Calculated properties

Q: What does rVV10 give for Pt₄S₃Se₅ (P3m1)?
A: The unit cell volume is 248.4 Å³ and the number of formula units Z is 1.

Q: What does r2SCAN+rVV10 give for Sc₃Co₂Pd (P4/mmm)?
A: The unit-cell volume (6 atoms) is 96.87 Å³.

Q: What does r2SCAN give for Zr₃TiN₄ (R3̄m)?
A: The unit cell volume (hexagonal axes) is 274.3 Å³ and the number of formula units Z is 3.

Task: estimate the SevenNet-0 (machine-learned potential) result for GaAlO₃ (Cm).
Answer: unit cell volume (Z = 2) 135.7 Å³ and volume per atom 13.57 Å³

Task: estimate the MACE-MPA-0 (machine-learned potential) result for double perovskite Sr₂ZnTeO₆ (I4/m).
Answer: cell volume V 263.0 Å³, number of atoms in the cell 20 and volume per atom 13.15 Å³

Task: estimate the WC result for In₄SbAsBi₂ (I4̄).
Answer: unit cell volume (16 atoms) 557.5 Å³

Q: What does SevenNet-0 (machine-learned potential) give for GeSiO₄ (C2)?
A: The cell volume V (24 atoms) is 393.5 Å³.

Q: What does r2SCAN+rVV10 give for Ta₂SiO₇ (C2)?
A: The unit-cell volume (160 atoms) is 1938 Å³.

Q: What does PBEsol give for La₂Ti₄PdRh₃ (Amm2) (remark: doubtful: it relaxed to a cell whose proportions differ from the given one's by over 8%)?
A: The volume of the conventional unit cell is 390.7 Å³ and the number of formula units Z is 2.

Task: estimate the r2SCAN+rVV10 result for MgInGaTe₄ (I4̄).
Answer: volume of the unit cell 474.6 Å³, number of atoms in the cell 14 and volume per atom 33.90 Å³

Q: What does r2SCAN give for Ba₂Sc₂O₅ (Pbam)?
A: The unit cell volume is 281.7 Å³, the number of atoms in the cell is 18 and the volume per atom is 15.65 Å³.

Q: What does r2SCAN+rVV10 give for IrPtAl₂ (Fm3̄m)?
A: The volume of the unit cell is 221.7 Å³, the number of atoms in the cell is 16 and the volume per atom is 13.86 Å³.

Q: What does PBEsol give for Ni3Pd (Fm-3m)?
A: The cell volume is 186.2 Å³ and the number of formula units Z is 4.

Q: What does r2SCAN give for NaLi2Cu2P2 (P63mc)?
A: The cell volume V (Z = 2) is 221.6 Å³.

Task: estimate the r2SCAN+D3(BJ) result for HfSn4S9Se (Cm).
Answer: conventional cell volume 699.2 Å³, number of atoms in the cell 30 and volume per atom 23.31 Å³

Q: What does PBEsol give for Y₃CuSnSe₇ (P6₃)?
A: The cell volume is 556.3 Å³ and the number of atoms in the cell is 24.

Task: estimate the LDA result for Na₃TaO₈ (I4̄2m).
Answer: cell volume V 275.8 Å³ and number of atoms in the cell 24

Q: What does PET-MAD-S 1.6 (machine-learned potential) give for VMoN (P4/nmm)?
A: The volume of the conventional unit cell is 66.37 Å³, the number of formula units Z is 2 and the volume per atom is 11.06 Å³.

Q: What does PET-MAD-S 1.6 (machine-learned potential) give for Ta₂ZrC₃ (P3̄m1)?
A: The volume of the conventional unit cell (6 atoms) is 70.33 Å³.

Q: What does PBE give for ThB₂C (Pmma)?
A: The unit-cell volume is 98.80 Å³ and the number of atoms in the cell is 8.

Task: estimate the r2SCAN result for SiSn (Pmma).
Answer: conventional cell volume (4 atoms) 108.2 Å³ and volume per atom 27.05 Å³

Q: What does r2SCAN give for Ti₂MoCu (P4/mmm)?
A: The conventional cell volume (Z = 1) is 60.28 Å³.

Task: estimate the PET-OMat-S (machine-learned potential) result for raspite-type PbWO₄.
Answer: unit-cell volume 383.3 Å³ and number of formula units Z 4

Task: estimate the LDA result for TiCo (P6̄m2).
Answer: unit cell volume (Z = 1) 25.10 Å³

Task: estimate the PBEsol result for SrAl2TiO6 (R32).
Answer: unit cell volume (hexagonal axes, 30 atoms) 301.3 Å³

Task: estimate the r2SCAN result for SnO2 (I4/m).
Answer: cell volume V 363.9 Å³ and number of atoms in the cell 24

Task: estimate the SevenNet-l3i5 (machine-learned potential) result for W₈SiC₃ (R3̄m).
Answer: cell volume (hexagonal axes) 486.0 Å³ and number of formula units Z 3

Q: What does r2SCAN give for Tb3PS2 (Immm)?
A: The unit cell volume (12 atoms) is 262.9 Å³.

Task: estimate the vdW-DF-cx result for VMoBr₆ (P3̄1m).
Answer: volume of the unit cell 219.7 Å³ and number of formula units Z 1

Q: What does LDA give for Ti₂CP (P6₃/mmc)?
A: The unit cell volume (Z = 2) is 95.93 Å³ and the volume per atom is 11.99 Å³.

Task: estimate the EAM (force field) result for Zr₃TaNi₂ (Fmm2).
Answer: cell volume V 411.3 Å³ and number of atoms in the cell 24

Task: estimate the SG4 result for Zr4AgGa (I422).
Answer: volume of the unit cell (12 atoms) 242.3 Å³